Simulation summary

formula	space group	theory	n-type Seebeck coefficient S (10¹⁹ cm⁻³, 900 K, AMSET) [uV/K]	Fröhlich scattering rate for electrons in the pristine material at 900 K [per ps]	best-to-worst-axis S²σ ratio at 900 K from AMSET, at the electron concentration that maximizes the best-axis S²σ
Ga4GeSb2Te	I-42m	AMSET without the carriers' screening of phonons (r²SCAN's bands fitted to HSE06's, with spin-orbit coupling)	-299	21.9	1.5